{"formula": "In2MgTe4", "sg": "R-3m", "xc": "r²SCAN+rVV10", "unit cell volume (hexagonal axes) [Å³]": 713.0, "number of atoms in the cell": 21}
{"formula": "Mo3Ti2Si3", "sg": "Ibam", "xc": "DFT (r2SCAN)", "unit cell volume [Å³]": 464.0, "number of formula units Z": 4}
{"formula": "delafossite CuRhO2", "sg": "R-3m", "xc": "DFT (r2SCAN)", "unit cell volume (hexagonal axes) [Å³]": 140.4, "number of formula units Z": 3}
{"formula": "MgBeGe2As4", "sg": "I-42m", "xc": "r²SCAN+SOC", "unit cell volume (16 atoms) [Å³]": 353.1, "volume per atom [Å³]": 22.07}